DFT results

## CuPt-ordered AlGaAs2
r²SCAN results
volume of the conventional unit cell (hexagonal axes, 12 atoms): 273.9 Å³

## orthorhombic GaSc3O (Pmmm)
r²SCAN-L results
unit-cell volume (5 atoms): 83.93 Å³

## triclinic Al4In4NiMgF30 (P-1)
r²SCAN+rVV10 results
unit cell volume (40 atoms): 469.2 Å³

## CsRbZn8Sb2Te6O32 (P-1)
r²SCAN results
conventional cell volume: 658.0 Å³
number of atoms in the cell: 50
volume per atom: 13.16 Å³